First-principles data

FeAlGa in Fdd2 was studied in r²SCAN, where its volume of the unit cell equals 301.7 Å³ and its number of formula units Z equals 8.